1. Li2AgSn2 (space group I41/amd): r2SCAN + spin-orbit coupling (remark: The undoped crystal's own electrons and holes change the coefficient by 10 μV/K or more up to 10²¹ per cm³ at 300 K, up to 10²¹ at 600 K and up to 10²¹ at 900 K, and the second set's often at heavier doping and lower temperature too. Those values hang on the overlap, and on giving electrons and holes the same relaxation time. r2SCAN can close a real gap) n<sub>i</sub> at 300 K 4.2e+21 cm^-3, n<sub>i</sub> at 600 K 4.2e+21 cm^-3, n<sub>i</sub> at 900 K 4.2e+21 cm^-3